r²SCAN+rVV10 run on InSb3 [P4/nmm] finished: unit cell volume (Z = 2) = 234.9 Å³
r²SCAN run on CsCuHfSe2S [Cmcm] finished: unit cell volume (Z = 4) = 612.2 Å³
r²SCAN+rVV10 run on K3RaBr4 [P63/mmc] finished: unit cell volume = 587.0 Å³, number of formula units Z = 2, volume per atom = 36.69 Å³
GGA-PBEsol run on Co2HfSi2 [I4/mmm] finished: unit cell volume = 129.7 Å³, number of atoms in the cell = 10
r²SCAN run on In5P2As2Sb [R3m] finished: unit cell volume (hexagonal axes) = 859.2 Å³, number of formula units Z = 3
GGA-PBE run on Ge6TeS2Se3 [Cm] finished: unit cell volume (24 atoms) = 620.6 Å³
SevenNet-0 (machine-learned potential) run on Hg2STe [Cm] finished: unit cell volume = 1021 Å³, number of formula units Z = 8
r²SCAN run on Ca2AuN [Cmcm] finished: unit cell volume (16 atoms) = 314.6 Å³
GGA-PBEsol run on HfPd6Zn [P4/mmm] finished: unit cell volume = 119.0 Å³, number of formula units Z = 1, volume per atom = 14.88 Å³
SevenNet-l3i5 (machine-learned potential) run on Li2YRhO4 [P2/m] finished: unit cell volume = 87.55 Å³, number of formula units Z = 1, volume per atom = 10.94 Å³
r²SCAN run on W2RuB2 [Pnnm] finished: unit cell volume (20 atoms) = 221.4 Å³, volume per atom = 11.07 Å³
r²SCAN run on NaAgSiF6 [P321] finished: unit cell volume = 365.3 Å³, number of formula units Z = 3
r²SCAN+SOC run on ScGa3 [Fm-3m] finished: unit cell volume = 291.2 Å³, number of atoms in the cell = 16, volume per atom = 18.20 Å³
r²SCAN run on Zr3Ta [Cmcm] finished: unit cell volume (Z = 4) = 349.8 Å³
GGA-PBEsol run on Sc5Co [C2/m] finished: unit cell volume (12 atoms) = 247.4 Å³
DFT-LDA run on Cd4HgSTe4 [R3m] finished: unit cell volume (hexagonal axes, 30 atoms) = 950.8 Å³, volume per atom = 31.69 Å³
GGA-PBEsol run on Y4CSe2 [Cmmm] finished: unit cell volume = 337.9 Å³, number of atoms in the cell = 14
GGA-PBEsol run on ScPdAs [F-43m] finished: unit cell volume (Z = 4) = 221.6 Å³
GGA-PBEsol run on Zr5Sb4 [P63/mcm] finished: unit cell volume (Z = 2) = 387.4 Å³
HSE run on Mg3Hg3Se5Te [P3m1] finished: unit cell volume (Z = 1) = 346.6 Å³
r²SCAN run on SrScO2 [P4/mmm] finished: unit cell volume (Z = 1) = 61.12 Å³
DFT-LDA run on ZrPt5Ag2 [I4/mmm] finished: unit cell volume (Z = 2) = 248.7 Å³, volume per atom = 15.54 Å³
r²SCAN run on BaZnS2 [I-42d] finished: unit cell volume = 398.4 Å³, number of atoms in the cell = 16
PET-MAD-S 1.6 (machine-learned potential) run on Hf2NbC2N [P3m1] finished: unit cell volume = 71.11 Å³, number of formula units Z = 1